Calculated properties

[r2SCAN+rVV10] amorphous Ge34Te37Se29 (remark: a learned potential made the glass): density = 4.98 g/cm3
[r2SCAN+rVV10] amorphous 57.8SiO2-10.8B2O3-21.7ZnO-9.6K2O (mol%) (remark: a learned potential made the glass): density = 2.519 g/cm3, Young's modulus (Y) = 39.5 GPa, average number of nearest neighbors per cation = 4.30, average bond length = 1.992 Å, energy of formation ΔE_f = -2.61 eV per atom